DFT results

[r2SCAN+rVV10] Ba3Sb2Se7 (C2/c): nearest-neighbour Se–Se distance = 2.37 angstrom, closest Sb–Se contact distance = 2.54 angstrom, closest Ba–Se contact distance = 3.27 angstrom